compound & symmetry & theory & result \\
\hline
FeNbSb & F$\bar{4}$3m, cubic & GGA-PBE & cell volume V (Z = 4) 211.5 Å³; volume per atom 17.63 Å³ \\
Hf$_2$ScKO$_6$ & Amm2, orthorhombic & RPBE & unit cell volume (20 atoms) 288.4 Å³ \\
ZnNaLi$_2$F$_6$ & Fm$\bar{3}$m, cubic & SevenNet-0 (machine-learned potential) & volume of the conventional unit cell (40 atoms) 540.2 Å³ \\
SnHgAg$_2$Te$_2$Se$_2$ & C2, monoclinic & r2SCAN+rVV10 & conventional cell volume 482.6 Å³; number of formula units Z 2 \\
V$_2$NbTa$_3$N$_6$ & P321, trigonal & GGA-PBE & unit cell volume 130.0 Å³; number of atoms in the cell 12 \\
Hf$_3$MgN & Pm$\bar{3}$m, cubic & r2SCAN+SOC & unit cell volume (Z = 1) 88.07 Å³; volume per atom 17.61 Å³ \\
CrF$_2$ & P2$_1$/c, monoclinic & GGA-PBE & cell volume (Z = 2) 81.63 Å³ \\
Mg4TeSe3 & Pm-3m & BLYP+D3(BJ) & conventional cell volume 170.2 Å³; number of formula units Z 1 \\
HgRh$_2$Nb & Fmmm, orthorhombic & PET-MAD-S 1.6 (machine-learned potential) & unit-cell volume (16 atoms) 255.9 Å³; volume per atom 16.00 Å³ \\
HfLaAsO$_6$ & P312, trigonal & r2SCAN+rVV10 & unit cell volume (9 atoms) 120.0 Å³ \\
ScTe$_3$ & P2$_1$/m, monoclinic & r²SCAN & unit-cell volume 249.5 Å³; number of atoms in the cell 8 \\
Ga$_3$CdZn$_2$Sc$_3$O$_{12}$ & Cm, monoclinic & GGA-PBEsol & cell volume V 486.2 Å³; number of formula units Z 2 \\
AlSi$_3$C$_3$N & Pm, monoclinic & r²SCAN & volume of the conventional unit cell 82.80 Å³; number of atoms in the cell 8 \\
NiCo$_2$RuSi$_4$ & R$\bar{3}$m, rhombohedral & SevenNet-0 (machine-learned potential) & conventional cell volume (hexagonal axes) 277.3 Å³; number of atoms in the cell 24; volume per atom 11.55 Å³ \\
TiHfN$_2$I$_2$ & P2/c, monoclinic & rev-vdW-DF2 & cell volume 268.8 Å³; number of formula units Z 2; volume per atom 22.40 Å³ \\
Al$_2$Li & Fm$\bar{3}$m, cubic & HSE & unit cell volume (12 atoms) 210.3 Å³ \\
TiHfCl$_8$ & P2, monoclinic & optB88-vdW & unit-cell volume 256.7 Å³; number of formula units Z 1 \\
PbCa$_2$BaSe & P4/mmm, tetragonal & RPBE & conventional cell volume 200.6 Å³; number of formula units Z 1; volume per atom 40.13 Å³ \\
Ti2IrO5 & C2/m & r²SCAN & unit cell volume 378.2 Å³; number of formula units Z 4 \\
Ba2PdO3 & Immm & r²SCAN & unit cell volume 210.1 Å³; number of atoms in the cell 12 \\
Zn$_2$N & R$\bar{3}$m, rhombohedral & r²SCAN & conventional cell volume (hexagonal axes, Z = 6) 241.9 Å³ \\
InGaO3 & R32 & SevenNet-0 (machine-learned potential) & cell volume V (hexagonal axes, Z = 6) 348.6 Å³; volume per atom 11.62 Å³ \\
Ba6Hf5S16 & I4/mmm & r2SCAN+rVV10 & unit cell volume (Z = 2) 1366 Å³; volume per atom 25.29 Å³ \\
D022-Ga$_3$Ti & I4/mmm, tetragonal & r²SCAN & unit cell volume 123.6 Å³; number of formula units Z 2 \\